Simulation summary

We ran r²SCAN on V6RhPt (space group Pm-3) and found that its bulk modulus is 235 GPa. When LaAu₃Si₂ (space group C2/m) is calculated with r²SCAN, the bulk modulus is 97 GPa. When beta-gallium dibromide is calculated with r²SCAN+rVV10, the bulk modulus is 13 GPa. When Ta6V7 (space group R-3m) is calculated with r²SCAN, the bulk modulus is 208 GPa. We ran PET-MAD-S 1.6+D3(BJ) (machine-learned potential) on TeAsCl (space group P6₃mc) and found that its bulk modulus is 29 GPa. When SrCaCu₂O₄ (space group Amm2) is calculated with r²SCAN, the bulk modulus is 107 GPa. We ran r²SCAN+rVV10 on NiPd₃Se₈ (space group C2/m) and found that its bulk modulus is 63 GPa. When Ag4Al4S5O3 (space group P1) is calculated with MACE-MPA-0 (machine-learned potential), the bulk modulus is 49 GPa. We ran GGA-PBEsol on SrAg₂ (space group P6/mmm) and found that its bulk modulus is 45 GPa. When AuGa₅Te₈ (space group P-42m) is calculated with GGA-PBEsol, the bulk modulus is 35 GPa. We ran r²SCAN on NbV₃Ga₂C₂ (space group P3m1) and found that its bulk modulus is 186 GPa. We ran r²SCAN on Y₄TeSeS₂ (space group P2/m) and found that its bulk modulus is 82 GPa.